Formula, Symmetry, System, Functional, Remark, Result
SiTe2, P21/c, -, r2SCAN and r2SCAN+rVV10, -, electronic permittivity 7.77; ionic permittivity 1.16; refractive index 2.79; birefringence 0.260; reflectance below the gap 0.223; electronic polarisability 16.7 Å³ per formula unit
stannite Cu2ZnGeSe4, -, T/K = 300, r2SCAN, -, cubic forces at classical thermal displacements percent of harmonic 22; four phonon percent of heat carrying phonons scattering 14; tunnelling percent of conductivity 2
Rb4Mn3SnCl12, Im-3m, -, r2SCAN+U+rVV10, -, net magnetic moment 0.00 μB per atom
MgTe, R-3m, "two-dimensional structure, 4 ML", PET-MAD-S 1.6+D3(BJ) (machine-learned potential), -, cleavage energy 0.20 J/m²
Sr8Rh3TiO16, I-42m, -, HSE06, -, sizes of the largest moments within atomic spheres (Rh) 0.56 μB; sizes of the largest moments within atomic spheres (O) 0.11 μB
Ca4Bi2O9, P-3c1, start: HSE06, G₀W₀@HSE06 (with r2SCAN's spin-orbit coupling added), -, least direct gap by G0W0 from HSE06 with spin-orbit coupling 4.20 eV; excess of the least direct gap over the band gap by G0W0 from HSE06 with spin-orbit coupling 0.07 eV
Ag2ScTlS4, I-4, -, PET-OMat-S (machine-learned potential), -, elastic constant C44 13.97 GPa; Poisson's ratio (Hill average) 0.412; longitudinal speed of sound in a polycrystal 3.622 km/s; transverse speed of sound in a polycrystal 1.403 km/s; elastic Debye temperature 161.1 K
Pr3Si6N11, P4bm, -, r2SCAN, 4f levels left out, switching barrier upper bound 316 meV/atom; ideal switching field upper bound 55.3 MV/cm; non-polar reference's energy above the crystal 316 meV/atom
InHf4Te8, R-3m, -, r2SCAN+rVV10, -, absorption of a small sphere in water (400 to 700 nm) 17 μm²/μm³; absorption of a small sphere in water (700 to 1350 nm) 4.1 μm²/μm³
C14H18N4O12Zn, P-1, -, r2SCAN+rVV10, -, "electrons per atom (filled shells, N 2p) 3.1; band centre from the valence band top (filled shells, N 2p) -4.15 eV; electrons per atom (filled shells, H 1s) 0.5; band centre from the valence band top (filled shells, H 1s) -5.85 eV; electrons per atom (filled shells, Zn 3d) 10; band centre from the valence band top (filled shells, Zn 3d) -3.94 eV"
C14H15NO2S2, P21, -, HSE06, -, calculated band gap 4.57 eV
rock-salt BaO, Fm-3m, +1% biaxial strain in the (110) plane, PBEsol, -, lowest optical phonon at the zone centre (negative if imaginary) 59.45 cm⁻¹